Simulation summary

compound	symmetry	theory	remark	result
Ni3In	I4/mmm	r²SCAN+rVV10	-	unit-cell volume (8 atoms) 99.62 Å³
BaPtCl4	I-4m2	r²SCAN+rVV10	-	cell volume V (12 atoms) 373.9 Å³
sulphur	P3_221	PBE+D3(BJ)	doubtful	unit-cell volume (3 atoms) 69.95 Å³; volume per atom 23.32 Å³
Zr2WPtSi4	Pm	PBE	-	unit-cell volume (8 atoms) 133.0 Å³
ordered Ga0.25Al0.75As0.5Sb0.5	P3m1	PBEsol	-	conventional cell volume (8 atoms) 207.2 Å³
TiSnAs2Te2	Imm2	PBE	-	conventional cell volume (12 atoms) 288.0 Å³
CoAu2InBi	P3m1	PBE	-	cell volume V 112.1 Å³; number of atoms in the cell 5; volume per atom 22.43 Å³
BaSnNb2O8	C2/m	PBEsol	-	unit cell volume (24 atoms) 413.2 Å³
GaAl6As7	I-4m2	PBEsol	-	volume of the unit cell (28 atoms) 641.1 Å³
LaGe3N5	P2_12_12_1	r²SCAN	-	unit cell volume (Z = 4) 485.3 Å³
GaAlSb2	R3m	PBEsol	-	unit cell volume (hexagonal axes) 347.8 Å³; number of formula units Z 3
CaHfN2	R-3m	r²SCAN	-	unit cell volume (hexagonal axes, 12 atoms) 155.6 Å³
BaBeSiO4	Cm	r²SCAN	-	cell volume V 191.2 Å³; number of atoms in the cell 14; volume per atom 13.66 Å³
LiNi2Ru2CuSi2	P-4m2	r²SCAN	-	volume of the unit cell 91.04 Å³; number of formula units Z 1
NbIrSi	Pnma	r²SCAN	-	cell volume 177.6 Å³; number of atoms in the cell 12
Cd4Zn2Se5Te	Cm	BLYP+D3(BJ)	-	unit cell volume 666.4 Å³; number of atoms in the cell 24
Hf4CoIr3Sb4	P-43m	LDA	-	cell volume V (12 atoms) 232.9 Å³
Hf3S4	P6_3/mmc	r²SCAN	-	conventional cell volume (Z = 2) 272.7 Å³; volume per atom 19.48 Å³
Nb4MnCrB4	P4/m	MACE-MPA-0 (machine-learned potential)	-	unit cell volume 114.7 Å³; number of formula units Z 1; volume per atom 11.47 Å³
CsTaS4	Cm	HSE06	-	unit cell volume (Z = 8) 1944 Å³; volume per atom 40.49 Å³
ZnGa2GeO6	R3	r²SCAN	-	unit cell volume (hexagonal axes, Z = 3) 289.8 Å³
La2Zn2Al3	C2/m	r²SCAN	-	conventional cell volume 307.7 Å³; number of atoms in the cell 14
Mg2CdZn3S6	P3m1	N12	-	unit cell volume 201.0 Å³; number of atoms in the cell 12
GaAl2N3	I-4m2	PBEsol	-	volume of the conventional unit cell 129.3 Å³; number of formula units Z 2
MgAl2TiO6	R3	rigid-ion Morse (force field)	-	unit cell volume (hexagonal axes, 30 atoms) 281.5 Å³
zinc telluride	P6_3mc	PBEsol	-	volume of the conventional unit cell (Z = 4) 223.8 Å³
barium monoxide	P4/nmm	PBE+D3(BJ)	-	cell volume 81.55 Å³; number of formula units Z 2
Cd6SeS2Te3	P31m	PBEsol	-	unit-cell volume 357.8 Å³; number of formula units Z 1; volume per atom 29.81 Å³
zinc-blende AlP	F-43m	optB86b-vdW	-	cell volume V (Z = 4) 165.5 Å³
Ca4CSeI2	C2/m	MACE-MPA-0 (machine-learned potential)	-	volume of the unit cell 445.9 Å³; number of formula units Z 2
ordered Mg0.5Cd0.5Te0.5Se0.5	R3m	HSE06+D3	-	cell volume (hexagonal axes) 352.0 Å³; number of atoms in the cell 12
ν-neodymium orthoborate	-	r²SCAN	-	unit cell volume 244.4 Å³; number of formula units Z 4